First-principles data

- TiTa2 (#139): r2SCAN+SOC unit cell volume (6 atoms) 106.2 Å³
- La2NiZnB (#123): r2SCAN+SOC unit cell volume (5 atoms) 112.2 Å³, volume per atom 22.44 Å³
- SrCa2TeN4 (#31): r2SCAN meta-GGA unit cell volume 294.1 Å³, number of atoms in the cell 16
- Cu6Ga4S9 (#8): DFT-LDA unit cell volume 654.0 Å³, number of atoms in the cell 38
- HgCdTe2 (#156): r2SCAN meta-GGA unit cell volume (4 atoms) 141.4 Å³
- Fe2GeN3 (#44): r2SCAN meta-GGA unit cell volume 134.6 Å³, number of formula units Z 2, volume per atom 11.22 Å³
- La4Y2O9 (R3): r2SCAN meta-GGA unit cell volume (hexagonal axes) 696.9 Å³, number of formula units Z 3
- AuTe2I (#51): DFT (PBE) unit cell volume 259.8 Å³, number of atoms in the cell 8
- Lu3Pt2CoBi3 (Imm2): DFT (PBEsol) unit cell volume 409.0 Å³, number of formula units Z 2
- Na2PdRh2Se6 (#12): r2SCAN meta-GGA unit cell volume (Z = 2) 490.6 Å³, volume per atom 22.30 Å³
- Al2PAs (#8): SevenNet-0 (machine-learned potential) unit cell volume 353.5 Å³, number of formula units Z 4
- LiZnTaO4 (#74): r2SCANh unit cell volume (28 atoms) 305.5 Å³, volume per atom 10.91 Å³
- NbAl (P4/nmm): TM unit cell volume (4 atoms) 68.18 Å³
- HfNi6Sn (#123): optB88-vdW unit cell volume 104.7 Å³, number of atoms in the cell 8, volume per atom 13.08 Å³
- K3NaO (#63): r2SCAN meta-GGA unit cell volume (40 atoms) 1716 Å³, volume per atom 42.89 Å³
- MnInO(AsO4) (#62): r2SCAN+U+rVV10 unit cell volume (32 atoms) 422.1 Å³